Calculated properties

Calculations on the (100) surface of WAl [P4/nmm] (13.0 Å thick) with r²SCAN+SOC yield a work function of 4.22 eV.
With r²SCAN, we obtain for the (111) surface of Ni3Cu [Pm-3m] a work function of 4.95 eV.